Computed values

MgHg2Cd2Se5 (#119), Cd vacancy (VCd) / r²SCAN+rVV10 with HSE06 band edges / 0–0 transition energy for electron capture starting from charge state -1 0.51 eV / E_rel (e⁻ capture at q = -1) 0.41 eV / average phonon energy for electron capture in charge state -1 22 meV / lower limit of the Huang-Rhys parameter for electron capture at q = -1 18.7 / classical activation energy for non-radiative electron capture by a centre of charge -1 0.01 eV
Sr2LaYS4 (#10) / r²SCAN+rVV10 (remark: metallic, and in good metals electrons carry most of the heat) / K/μ 1.63 / speed of longitudinal sound waves 5.44 km s⁻¹ / transverse acoustic velocity 3.16 km s⁻¹ / Debye-averaged speed of sound 3.51 km s⁻¹ / characteristic Debye temperature Θ 358 K / theoretical minimum κ_L 0.77 W m⁻¹ K⁻¹
K4Na2TeO6 (#14) / r2SCAN meta-GGA / convex hull distance ΔE_hull 0.0 meV per atom / cohesive energy per atom 3.51 eV/atom / volumetric mass density 3.54 g/cm³ / formation energy E_f calculated with spin–orbit coupling (SOC) -1.592 eV/atom
Li5AlS4 (P21/m) / r²SCAN shifted to the HSE06 gap / refractive index n (λ → ∞) 2.02 / optical permittivity ε_opt 4.10 / n at 589 nm 2.08 / optical birefringence (λ → ∞) 0.030 / 589 nm birefringence 0.036 / reciprocal dispersive power 26
LiNbSiO5 (C2/c) / HSE06 hybrid DFT / calculated smallest direct band-gap energy E_g,dir 4.56 eV / calculated band gap including spin-orbit coupling 4.56 eV
R-3 MgPSe3(0001) on R-3m Sb2Te3(0001) / r²SCAN+rVV10 with HSE06 band edges / valence band offset ΔE_v (positive if lower in the substrate) -1.87 eV / conduction band offset ΔE_c (positive if lower in the substrate) 0.921 eV
Cu3SbSe4 (I-42m) / DFT (PBEsol) (remark: without LO-TO splitting) / highest optical phonon frequency at Γ 208 cm⁻¹
bixbyite Y2O3, migration of the H interstitial, 1+ charge state / HSE06 hybrid DFT (remark: this method missed its lab check) / ΔE_m for three-dimensional migration 0.94 eV
K5Y2Si4O13F (P21/m), Cl on O's site, site 2e at 0.72 0.25 0.49, in the growth that favours it most / r²SCAN with HSE06 band edges / E_form (E_F at midgap) 1.56 eV
PdCuAl2 (#123) / rev-vdW-DF2 (remark: without LO-TO splitting) / highest optical phonon frequency at Γ 301 cm⁻¹
olivine-type LiScSiO4 / r2SCAN meta-GGA / electron self-trapping energy 0.77 eV / self-trapped electron level depth 1.92 eV
ZnNi2O4 (P1) / r²SCAN+U / convex hull distance ΔE_hull 23 meV per atom / volumetric mass density 5.93 g/cm³
Cr3Bi2 (#166) / OFR2 / formation energy 0.45 eV/atom
P21/m Bi2In4S9(101) on Cmcm Ta3N5(001) / r²SCAN+rVV10 / interfacial work of separation 1.04 J m-2 / minimum distance across the interface d_min 2.53 angstrom / interface dipole barrier -0.198 eV
TbO(OH) (#11) / r2SCAN meta-GGA / single-crystal elastic constant C11 194 GPa / single-crystal elastic constant C12 80.3 GPa / single-crystal elastic constant C13 91.4 GPa / single-crystal elastic constant C22 192 GPa / single-crystal elastic constant C23 62.5 GPa / single-crystal elastic constant C33 211 GPa
Ag5AuF4 (Cm) / r2SCAN meta-GGA / frequency of the highest polar LO mode 344 cm⁻¹
RbUBr6 (#148) / r²SCAN+rVV10 / mean Bader charge on rubidium atoms 0.89 e / mean Bader charge on uranium atoms 2.26 e / mean Bader charge on bromine atoms -0.53 e
Pnma CaTiO3(010) on C2/c BiO2(100) / r²SCAN+rVV10 with HSE06 band edges / valence band offset ΔE_v (positive if lower in the substrate) 0.14 eV / conduction band offset ΔE_c (positive if lower in the substrate) 1.76 eV
Pt3Bi2S2 (I213) / r2SCAN meta-GGA / unscreened Drude plasma frequency ħω_p 3.03 eV / lowest plasmon energy 19.19 eV / absorptance averaged over the solar spectrum in the opaque limit 47 % / visible transmittance T_vis at a film thickness of 10 nm 26 % / average interband ε₂ between 800 and 2500 nm 33
C4H8Li2O8 (#2), (1 -1 1)-oriented surface, terminated by H (out of C2H3), with HO, HO, O, C2H2 (out of C2H3) and H beneath, from the bulk band edges / HSE06 hybrid DFT / VBM depth below vacuum 7.45 eV
Rb2GeTeS2 (#12) / r²SCAN+rVV10 / mean Bader charge on rubidium atoms 0.82 e / mean Bader charge on germanium atoms 1.13 e / mean Bader charge on tellurium atoms -0.74 e / mean Bader charge on sulfur atoms -1.01 e
α-Al2O3 (#167), Si at the Al position complexed with Si at the Al position (SiAl–SiAl) / r2SCAN meta-GGA / association energy (energy cost of separating the pair) for (Si_Al–Si_Al)[2+] from Si_Al[+] + Si_Al[+] -0.44 eV / association energy (energy cost of separating the pair) for (Si_Al–Si_Al)[2-] from Si_Al[-] + Si_Al[-] 2.05 eV
Mg3HgS4 (P-43m), electrons / r²SCAN + spin-orbit coupling / thermoelectric power (TEP) at 600 K with doping of 1e+18 per cubic centimetre -401 μV K⁻¹ / thermoelectric power (TEP) at 600 K with doping of 1e+19 per cubic centimetre -211 μV K⁻¹ / thermoelectric power (TEP) at 600 K with doping of 1e+20 per cubic centimetre -72 μV K⁻¹
MnPaTiO6 (#15) / r²SCAN+U / Mn 3d orbital occupancy per atom 4.9 / mean energy of the filled manganese 3d states measured from the valence band edge -3.55 eV / Pa 6d orbital occupancy per atom 1.5 / mean energy of the filled protactinium 6d states measured from the valence band edge -3.61 eV / Pa 5f orbital occupancy per atom 1.5 / mean energy of the filled protactinium 5f states measured from the valence band edge -1.97 eV